First-principles data

formula	symmetry	theory	remark	result
Mo₃S₄	Pbam, orthorhombic	DFT-r2SCAN	-	volume of the unit cell 223.9 Å³; number of formula units Z 2
Be3Cd2Zn2Te7	R3m	MACE-MPA-0+D3(BJ) (machine-learned potential)	-	volume of the unit cell (hexagonal axes, Z = 3) 1145 Å³; volume per atom 27.26 Å³
LiIS₃	P6₃, hexagonal	DFT-PBEsol	-	volume of the unit cell (Z = 2) 333.3 Å³
CrWN	P4/nmm, tetragonal	DFT-HSE06	-	volume of the unit cell 62.62 Å³; number of atoms in the cell 6
δ-TiN	-	MS-B86bl	-	volume of the unit cell (Z = 4) 76.77 Å³
HfY₅N₄	C2/m, monoclinic	DFT-r2SCAN	-	volume of the unit cell (20 atoms) 346.0 Å³
Mo₄CrTaC₄	P2/m, monoclinic	DFT-HSE06	doubtful	volume of the unit cell (10 atoms) 114.1 Å³
MoPd6Au2	C2/m	MACE-MPA-0 (machine-learned potential)	-	volume of the unit cell 285.8 Å³; number of atoms in the cell 18